Computed values

We ran r²SCAN+rVV10 on Ge4SSe3 (Pm) (-2% uniaxial strain along [010]) and found that its cell volume per atom is 23 Å³ per atom.
We ran r²SCAN+rVV10 on tungsten oxytetrabromide (WOBr₄) (I4) and found that its C11 is 21.9 GPa, its C12 is 12.0 GPa, its C13 is 8.8 GPa, its C33 is 77.6 GPa, its C44 is 9.7 GPa and its C66 is 16.4 GPa.
We ran r2SCAN on ZnAu₅ (P4/mmm) (remark: metallic, and in good metals electrons carry most of the heat) and found that its B/G is 7.84, its vl is 3.16 km s⁻¹, its transverse wave speed cT is 1.04 km s⁻¹, its average elastic wave velocity vm is 1.19 km s⁻¹, its θ_Debye is 138 K and its minimum lattice thermal conductivity κ_min is 0.44 W/m-K.
We ran r2SCAN on TaRh3Al2 (P4/mmm) and found that its colour parameter L* is 79, its CIELAB a* is -4, its yellowness (b*) is 7 and its C* (CIELAB color) is 8.